compound & symmetry & theory & remark & result \\
\hline
zinc vanadium oxide (ZnV$_{3}$O$_{7}$) & Pnma & PBEsol+DMFT at 600 K & - & proportion of states on the magnetic ions at the poorer edge of the DMFT band gap, defined as 0 if the gap is absent or set by a broad band 81 % \\
ZrNiAl-type HfRuP & - & r²SCAN & - & r.m.s. amplitude of thermal vibration of Hf along the c-axis at T = 298 K 0.065 Å; rms vibrational amplitude of hafnium in a direction perpendicular to c at 298 K 0.063 Å; r.m.s. amplitude of thermal vibration of Ru along the c-axis at T = 298 K 0.100 Å; rms vibrational amplitude of ruthenium in a direction perpendicular to c at 298 K 0.059 Å; r.m.s. amplitude of thermal vibration of P along the c-axis at T = 298 K 0.063 Å; rms vibrational amplitude of phosphorus in a direction perpendicular to c at 298 K 0.069 Å \\
GdCd$_{4}$O(BO$_{3}$)$_{3}$ & Cm & PBE+D3 & - & computed minimum direct band gap 2.19 eV \\
Pr$_{8}$B$_{7}$Cl$_{7}$ & P-1 & r²SCAN & - & D(E$_{F}$) 0.24 per eV per atom \\
double perovskite LiPr$_{2}$IrO$_{6}$ & - & r²SCAN & - & bulk modulus 116 GPa \\
Ca$_{2}$Mg$_{5}$Si$_{8}$O$_{22}$(OH)$_{2}$ & C2/m & r²SCAN & - & bulk-to-shear modulus ratio 1.43; compressional wave velocity 7.48 km s⁻¹; transverse acoustic velocity 4.50 km s⁻¹; mean sound velocity v$_{m}$ 4.98 km s⁻¹; Θ$_{D}$ 665 K; κ$_{ph}$,min 1.8 W m-1 K-1 \\
Sc-Mg-Sn compound ScMg$_{2}$Sn$_{3}$ & Cmmm & r²SCAN & - & ω$_{p}$ 6.08 eV; v$_{F}$,rms 8.85 ×10⁵ m/s; ρ·λ 12.5 ×10⁻¹⁶ Ω m²; lowest plasma frequency ω$_{p}$ 5.10 eV; largest principal plasma frequency 6.61 eV; electrical resistivity times electron mean free path (ρ·λ) for transport along the best axis 11.2 ×10⁻¹⁶ Ω m² \\
Pr$_{2}$Fe$_{2}$Si$_{2}$C & C2/m & r²SCAN & - & average QTAIM charge of Pr 1.56 e; average QTAIM charge of Fe -0.07 e; average QTAIM charge of Si -0.78 e; average QTAIM charge of C -1.42 e \\
MgGe$_{2}$VO$_{6}$ & P2$_{1}$/c & r²SCAN+U & - & computed band-gap energy 0.5 eV \\
Cd$_{3}$Be$_{2}$STe$_{4}$ & Cm & r²SCAN & - & computed lowest direct band-gap energy E$_{dir}$ 1.614 eV \\
K$_{2}$Na$_{2}$Eu$_{4}$Ta$_{2}$O$_{13}$ & C2/c & r²SCAN & - & stiffness coefficient c$_{46}$ 3.0 GPa \\
AgCuIn$_{2}$Sn$_{2}$S$_{8}$ & Imm2 & r²SCAN + SOC & The undoped crystal's own electrons and holes change the coefficient by 10 μV/K or more up to 10¹⁸ per cm³ at 600 K and up to 10¹⁹ at 900 K, and the second set's often at heavier doping and lower temperature too. Those values, of which some even have their sign reversed, hang on the gap, and on giving electrons and holes the same relaxation time. r2SCAN usually makes a gap too narrow. HSE06 gives these bands a gap of 1.38 eV & undoped Seebeck coefficient at 600 K -455 uV/K; undoped Seebeck coefficient at 900 K -331 uV/K \\